Simulation summary

When SrMgNi (Immm) is calculated with DFT (r2SCAN), the energy above the convex hull is 121 meV atom⁻¹, the energy of cohesion is 2.71 eV/atom, the DOS at the Fermi level is 0.40 per eV per atom, the unenhanced Sommerfeld coefficient γ is 2.85 mJ/(mol K²) and the D_calc is 3.76 g/cc.
We ran DFT (r2SCAN) on AgPdSe2 (silver palladium selenide) (R3m, #160) and found that its energy above the convex hull is 98 meV atom⁻¹, its energy of cohesion is 3.18 eV/atom, its DOS at the Fermi level is 0.64 per eV per atom, its unenhanced Sommerfeld coefficient γ is 6.00 mJ/(mol K²) and its D_calc is 7.15 g/cc.
When Cs2NaCaF6 (Fm-3m) is calculated with DFT (r2SCAN), the energy above the convex hull is 75 meV atom⁻¹, the energy of cohesion is 3.98 eV/atom, the DOS at the Fermi level is 1.39 per eV per atom, the unenhanced Sommerfeld coefficient γ is 32.7 mJ/(mol K²) and the D_calc is 4.00 g/cc.
When Nb2O3F3 (R-3m, #166) is calculated with DFT (r2SCAN), the energy above the convex hull is 0.0 meV atom⁻¹, the energy of cohesion is 6.14 eV/atom, the DOS at the Fermi level is 0.31 per eV per atom, the unenhanced Sommerfeld coefficient γ is 5.92 mJ/(mol K²) and the D_calc is 3.87 g/cc.
When the Sr-Ac-Pt compound SrAcPt2 (Amm2, #38) is calculated with DFT (r2SCAN), the energy above the convex hull is 6 meV atom⁻¹, the energy of cohesion is 5.25 eV/atom, the DOS at the Fermi level is 0.46 per eV per atom, the unenhanced Sommerfeld coefficient γ is 4.36 mJ/(mol K²), the D_calc is 10.84 g/cc and the formation energy E_f calculated with spin–orbit coupling (SOC) is -1.030 eV/atom.
When the La-Ir-Au-Ga compound La2Ir3AuGa4 (P-4m2, #115) is calculated with DFT (r2SCAN), the energy above the convex hull is 56 meV atom⁻¹, the energy of cohesion is 5.16 eV/atom, the DOS at the Fermi level is 0.69 per eV per atom, the unenhanced Sommerfeld coefficient γ is 16.2 mJ/(mol K²), the D_calc is 11.46 g/cc and the formation energy E_f calculated with spin–orbit coupling (SOC) is -0.754 eV/atom.
When the La-Sc-In compound La2ScIn2 (P4/mbm, #127) is calculated with DFT (r2SCAN), the energy above the convex hull is 56 meV atom⁻¹, the energy of cohesion is 3.84 eV/atom, the DOS at the Fermi level is 0.56 per eV per atom, the unenhanced Sommerfeld coefficient γ is 6.65 mJ/(mol K²) and the D_calc is 5.87 g/cc.
We ran DFT (r2SCAN) on SrPtCu2 (R3m) and found that its energy above the convex hull is 65 meV atom⁻¹, its energy of cohesion is 4.20 eV/atom, its DOS at the Fermi level is 0.37 per eV per atom, its unenhanced Sommerfeld coefficient γ is 3.48 mJ/(mol K²), its D_calc is 8.21 g/cc and its formation energy E_f calculated with spin–orbit coupling (SOC) is -0.369 eV/atom.
When the Ti-Ni-Zn compound Ti4Ni15Zn (P4/mmm, #123) is calculated with DFT (r2SCAN), the energy above the convex hull is 1 meV atom⁻¹, the energy of cohesion is 4.90 eV/atom, the DOS at the Fermi level is 0.25 per eV per atom, the unenhanced Sommerfeld coefficient γ is 12.0 mJ/(mol K²) and the D_calc is 8.35 g/cc.
When SrPdZrS3 (P21/m) is calculated with DFT (r2SCAN), the energy above the convex hull is 24 meV atom⁻¹, the energy of cohesion is 5.14 eV/atom, the DOS at the Fermi level is 0.13 per eV per atom, the unenhanced Sommerfeld coefficient γ is 1.80 mJ/(mol K²) and the D_calc is 5.01 g/cc.
When the Sr-Au-Zn-Al compound Sr2Au6ZnAl (C2/m, #12) is calculated with DFT (r2SCAN), the energy above the convex hull is 79 meV atom⁻¹, the energy of cohesion is 3.48 eV/atom, the DOS at the Fermi level is 0.36 per eV per atom, the unenhanced Sommerfeld coefficient γ is 8.4 mJ/(mol K²), the D_calc is 10.41 g/cc and the formation energy E_f calculated with spin–orbit coupling (SOC) is -0.570 eV/atom.
When Gd2RuOsP2O2 (P-4m2, #115) is calculated with DFT (r2SCAN), the energy above the convex hull is 0.0 meV atom⁻¹, the energy of cohesion is 6.48 eV/atom, the DOS at the Fermi level is 0.23 per eV per atom, the unenhanced Sommerfeld coefficient γ is 4.40 mJ/(mol K²), the D_calc is 9.08 g/cc and the formation energy E_f calculated with spin–orbit coupling (SOC) is -2.108 eV/atom.
When Gd2MgRhO6 (P21/c) is calculated with DFT (r2SCAN), the energy above the convex hull is 2 meV atom⁻¹, the energy of cohesion is 5.99 eV/atom, the DOS at the Fermi level is 0.12 per eV per atom, the unenhanced Sommerfeld coefficient γ is 2.9 mJ/(mol K²) and the D_calc is 7.70 g/cc.
When the In-Bi compound In7Bi5 (Cm, #8) is calculated with r²SCAN+rVV10, the energy above the convex hull is 78 meV atom⁻¹, the energy of cohesion is 2.56 eV/atom, the DOS at the Fermi level is 0.44 per eV per atom, the unenhanced Sommerfeld coefficient γ is 12.4 mJ/(mol K²), the D_calc is 8.60 g/cc and the formation energy E_f calculated with spin–orbit coupling (SOC) is 0.050 eV/atom.
We ran DFT (r2SCAN) on Sc3Mg3In2 (Amm2) and found that its energy above the convex hull is 84 meV atom⁻¹, its energy of cohesion is 3.00 eV/atom, its DOS at the Fermi level is 0.44 per eV per atom, its unenhanced Sommerfeld coefficient γ is 8.32 mJ/(mol K²) and its D_calc is 4.03 g/cc.
When the Sc-Ir-Al compound ScIr5Al4 (P4/mmm, #123) is calculated with DFT (r2SCAN), the energy above the convex hull is 12 meV atom⁻¹, the energy of cohesion is 6.45 eV/atom, the DOS at the Fermi level is 0.30 per eV per atom, the unenhanced Sommerfeld coefficient γ is 7.1 mJ/(mol K²), the D_calc is 13.14 g/cc and the formation energy E_f calculated with spin–orbit coupling (SOC) is -1.023 eV/atom.
When Cs2Ce2TiS6 (cesium cerium titanium sulfide) (C2/m, #12) is calculated with r²SCAN+rVV10, the energy above the convex hull is 96 meV atom⁻¹, the energy of cohesion is 4.96 eV/atom, the DOS at the Fermi level is 0.76 per eV per atom, the unenhanced Sommerfeld coefficient γ is 19.7 mJ/(mol K²) and the D_calc is 3.90 g/cc.
We ran DFT (r2SCAN) on Ba2PtAgZn (P21/m) and found that its energy above the convex hull is 63 meV atom⁻¹, its energy of cohesion is 3.31 eV/atom, its DOS at the Fermi level is 0.63 per eV per atom, its unenhanced Sommerfeld coefficient γ is 7.45 mJ/(mol K²), its D_calc is 7.01 g/cc and its formation energy E_f calculated with spin–orbit coupling (SOC) is -0.470 eV/atom.
We ran DFT (r2SCAN) on the Nb-Pd-Sn compound NbPd15Sn4 (P4/mmm, #123) and found that its energy above the convex hull is 0.0 meV atom⁻¹, its energy of cohesion is 4.54 eV/atom, its DOS at the Fermi level is 0.16 per eV per atom, its unenhanced Sommerfeld coefficient γ is 7.4 mJ/(mol K²), its D_calc is 11.32 g/cc and its formation energy E_f calculated with spin–orbit coupling (SOC) is -0.485 eV/atom.
When Ba2ZnSbO6 (Fm-3m, #225) is calculated with DFT (r2SCAN), the energy above the convex hull is 60 meV atom⁻¹, the energy of cohesion is 4.67 eV/atom, the DOS at the Fermi level is 0.65 per eV per atom, the unenhanced Sommerfeld coefficient γ is 15.3 mJ/(mol K²), the D_calc is 6.73 g/cc and the formation energy E_f calculated with spin–orbit coupling (SOC) is -2.154 eV/atom.
We ran DFT (r2SCAN) on Ta5Au (Cmmm) and found that its energy above the convex hull is 58 meV atom⁻¹, its energy of cohesion is 7.23 eV/atom, its DOS at the Fermi level is 0.89 per eV per atom, its unenhanced Sommerfeld coefficient γ is 12.60 mJ/(mol K²), its D_calc is 17.15 g/cc and its formation energy E_f calculated with spin–orbit coupling (SOC) is -0.045 eV/atom.
When SrMg2Cd4 (I4/mmm) is calculated with DFT (r2SCAN), the energy above the convex hull is 0.0 meV atom⁻¹, the energy of cohesion is 1.62 eV/atom, the DOS at the Fermi level is 0.27 per eV per atom, the unenhanced Sommerfeld coefficient γ is 4.41 mJ/(mol K²) and the D_calc is 5.82 g/cc.
We ran DFT (r2SCAN) on MoRu5Si4 (molybdenum ruthenium silicide) (P4/mmm, #123) and found that its energy above the convex hull is 0.0 meV atom⁻¹, its energy of cohesion is 6.13 eV/atom, its DOS at the Fermi level is 0.26 per eV per atom, its unenhanced Sommerfeld coefficient γ is 6.1 mJ/(mol K²) and its D_calc is 9.28 g/cc.
We ran DFT (r2SCAN) on the Sr-Ru-Ga compound Sr2Ru2Ga3 (C2/m, #12) and found that its energy above the convex hull is 71 meV atom⁻¹, its energy of cohesion is 3.86 eV/atom, its DOS at the Fermi level is 0.57 per eV per atom, its unenhanced Sommerfeld coefficient γ is 9.31 mJ/(mol K²) and its D_calc is 6.46 g/cc.
When Mg2Pt4Cu3 (C2/m) is calculated with DFT (r2SCAN), the energy above the convex hull is 59 meV atom⁻¹, the energy of cohesion is 4.67 eV/atom, the DOS at the Fermi level is 0.31 per eV per atom, the unenhanced Sommerfeld coefficient γ is 6.57 mJ/(mol K²), the D_calc is 13.25 g/cc and the formation energy E_f calculated with spin–orbit coupling (SOC) is -0.439 eV/atom.
We ran DFT (r2SCAN) on the Mg-Pd-Sn compound MgPd6Sn (P4/mmm, #123) and found that its energy above the convex hull is 5 meV atom⁻¹, its energy of cohesion is 4.18 eV/atom, its DOS at the Fermi level is 0.73 per eV per atom, its unenhanced Sommerfeld coefficient γ is 13.84 mJ/(mol K²), its D_calc is 10.38 g/cc and its formation energy E_f calculated with spin–orbit coupling (SOC) is -0.477 eV/atom.
When the Ba-Au-Zn compound BaAu2Zn4 (Pnma, #62) is calculated with DFT (r2SCAN), the energy above the convex hull is 45 meV atom⁻¹, the energy of cohesion is 2.51 eV/atom, the DOS at the Fermi level is 0.37 per eV per atom, the unenhanced Sommerfeld coefficient γ is 6.09 mJ/(mol K²), the D_calc is 9.15 g/cc and the formation energy E_f calculated with spin–orbit coupling (SOC) is -0.409 eV/atom.
We ran DFT (r2SCAN) on the Nb-W-Fe compound Nb6WFe (I4/mmm, #139) and found that its energy above the convex hull is 56 meV atom⁻¹, its energy of cohesion is 6.37 eV/atom, its DOS at the Fermi level is 0.75 per eV per atom, its unenhanced Sommerfeld coefficient γ is 14.08 mJ/(mol K²), its D_calc is 9.76 g/cc and its formation energy E_f calculated with spin–orbit coupling (SOC) is 0.038 eV/atom.
When the Ba-Mg-Rh-Ga compound BaMg2RhGa (P4/mmm, #123) is calculated with DFT (r2SCAN), the energy above the convex hull is 12 meV atom⁻¹, the energy of cohesion is 3.19 eV/atom, the DOS at the Fermi level is 0.38 per eV per atom, the unenhanced Sommerfeld coefficient γ is 4.45 mJ/(mol K²) and the D_calc is 4.77 g/cc.
When the Sr-Ag-Sn compound Sr2AgSn2 (C2/m, #12) is calculated with DFT (r2SCAN), the energy above the convex hull is 15 meV atom⁻¹, the energy of cohesion is 3.25 eV/atom, the DOS at the Fermi level is 0.37 per eV per atom, the unenhanced Sommerfeld coefficient γ is 4.40 mJ/(mol K²), the D_calc is 5.69 g/cc and the formation energy E_f calculated with spin–orbit coupling (SOC) is -0.652 eV/atom.
When the In-Sn compound InSn5 (P-1, #2) is calculated with DFT (r2SCAN), the energy above the convex hull is 104 meV atom⁻¹, the energy of cohesion is 3.01 eV/atom, the DOS at the Fermi level is 0.44 per eV per atom, the unenhanced Sommerfeld coefficient γ is 6.24 mJ/(mol K²), the D_calc is 7.18 g/cc and the formation energy E_f calculated with spin–orbit coupling (SOC) is 0.105 eV/atom.
We ran DFT (r2SCAN) on Ca5Ru2N6 (calcium ruthenium nitride) (C2/c, #15) and found that its energy above the convex hull is 70 meV atom⁻¹, its energy of cohesion is 4.70 eV/atom, its DOS at the Fermi level is 0.37 per eV per atom, its unenhanced Sommerfeld coefficient γ is 11.4 mJ/(mol K²) and its D_calc is 4.10 g/cc.